First-principles data

Within r²SCAN, AgTaO3 (silver tantalum oxide) in I4/mcm, #140 is found to have a cell volume V of 243.0 Å³ and a number of formula units Z of 4.
intermetallic LaMg2Zn in F-43m, #216 was studied in r²SCAN, where its unit cell volume equals 382.6 Å³ and its number of formula units Z equals 4.
Within r²SCAN, CsLiThSe3 (cesium lithium thorium selenide) in Cmcm, #63 is found to have a cell volume V (Z = 4) of 769.7 Å³.
CsCeS2Cl in P2_1/m, #11 was studied in r2SCAN+rVV10, where its unit cell volume (10 atoms) equals 329.1 Å³ and its volume per atom equals 32.91 Å³.
Cs2LiPO4 in Cmc21 was studied in r2SCAN+rVV10, where its volume of the conventional unit cell (32 atoms) equals 550.4 Å³.
MgZrSe2 (magnesium zirconium selenide) in P6_3/mmc, #194 was studied in r²SCAN, where its volume of the unit cell (Z = 2) equals 161.9 Å³ and its volume per atom equals 20.23 Å³.
HfPtSi (hafnium platinum silicide) in P-62m, #189 was studied in r²SCAN, where its unit cell volume equals 144.5 Å³ and its number of formula units Z equals 3.
intermetallic Hf3Ni2Al in Fd-3m, #227 was studied in GGA-PBE, where its volume of the unit cell equals 1606 Å³ and its number of atoms in the cell equals 96.
trigonal K2GeF6 was studied in GGA-PBEsol, where its cell volume equals 127.5 Å³ and its number of formula units Z equals 1.
Within r²SCAN, LaMgPt4Ga2 in R-3m is found to have a cell volume (hexagonal axes, 24 atoms) of 430.1 Å³ and a volume per atom of 17.92 Å³.
CuSb2 (copper antimonide) in Pa-3, #205 was studied in r²SCAN, where its volume of the unit cell equals 267.8 Å³, its number of formula units Z equals 4 and its volume per atom equals 22.32 Å³.
Within r²SCAN, Ti3O3N2 in Cmcm, #63 is found to have a unit cell volume of 365.4 Å³ and a number of formula units Z of 4.
SrRuSi2 (strontium ruthenium silicide) in P2_1/m, #11 was studied in GGA-PBEsol, where its unit cell volume equals 151.0 Å³, its number of formula units Z equals 2 and its volume per atom equals 18.87 Å³.
Within r2SCAN+rVV10, Ca2SbCl in R-3m is found to have a volume of the unit cell (hexagonal axes, Z = 3) of 353.2 Å³.
Within GGA-PBE, GeSiO4 in P2_1, #4 is found to have a unit cell volume of 185.6 Å³ and a number of formula units Z of 2.
Within GGA-PBEsol, Ga2Al3As3Sb2 in Imm2, #44 is found to have a cell volume of 503.0 Å³ and a number of formula units Z of 2.
Al6N5As in P3m1, #156 was studied in GGA-PBEsol, where its unit cell volume equals 147.1 Å³, its number of atoms in the cell equals 12 and its volume per atom equals 12.26 Å³.
HfS2 (hafnium sulfide) in P6_3mc, #186 was studied in r2SCAN+D3(BJ)-ATM, where its unit-cell volume equals 136.9 Å³ and its number of formula units Z equals 2.
intermetallic Y2ZnHg in Fm-3m, #225 was studied in PET-OMAD-S (machine-learned potential), where its volume of the unit cell (16 atoms) equals 373.6 Å³.
BiAmO2Cl2 in P4mm, #99 was studied in r²SCAN, where its unit cell volume (6 atoms) equals 110.9 Å³ and its volume per atom equals 18.48 Å³.
LuAlO3 (lutetium aluminum oxide) in C2/m, #12 was studied in MACE-MPA-0 (machine-learned potential), where its cell volume equals 228.5 Å³ and its number of atoms in the cell equals 20.
Sr2Sn3O8 in C2/m was studied in GGA-PBEsol, where its unit cell volume equals 388.5 Å³, its number of formula units Z equals 2 and its volume per atom equals 14.94 Å³.
ZrFe4Si2 (zirconium iron silicide) in Pnnm, #58 was studied in r²SCAN, where its unit cell volume (Z = 2) equals 188.0 Å³.
BiSc2S3Br3 in P2_1/m, #11 was studied in r2SCAN+rVV10, where its cell volume equals 490.0 Å³ and its number of atoms in the cell equals 18.